Simulation summary

crystal  symmetry  method  remark  result
BaSrScSbO6  Cm  GAM  doubtful: the cell and its end members may not have kept one structure  energy of mixing ΔE<sub>mix</sub> (reference states: Sr<sub>2</sub>ScSbO<sub>6</sub> and Ba<sub>2</sub>ScSbO<sub>6</sub>, both in space group C2/m) 10.67 meV atom⁻¹
Bi<sub>2</sub>Ge<sub>2</sub>Se<sub>5</sub>  P-3m1  r2SCAN+rVV10  -  mean Bader atomic volume of bismuth 23.9 Å^3; mean Bader atomic volume of germanium 18.2 Å^3; mean Bader atomic volume of selenium 29.7 Å^3
LaPtAlO6  P312  r2SCAN shifted to the HSE06 gap  -  ordinary refractive index at 589 nm 1.99; refractive index along the c axis at 589 nm 1.94
Li<sub>6</sub>Ti<sub>2</sub>O<sub>7</sub>  C2/c  r2SCAN  -  magnetic moment per atom 0.00 μB/atom